compound  symmetry  method  unit cell volume [Å³]  number of formula units Z
SrLu2HfS6  #12  r2SCAN+rVV10  968.8  4